First-principles data

PET-MAD-S 1.6 (machine-learned potential) gives Sn2GeSb (Cm) a unit-cell volume of 208.2 Å³ and a number of formula units Z of 2.
MACE-MPA-0 (machine-learned potential) gives Pb3SrTa2Se9 (P-3m1) a unit-cell volume (15 atoms) of 478.2 Å³.